First-principles data

With DFT-LDA, we obtain for TaRh6Pt5 (Cmmm) (remark: doubtful: it includes the strain energy of another functional's geometry) an E_f of -0.25 eV per atom.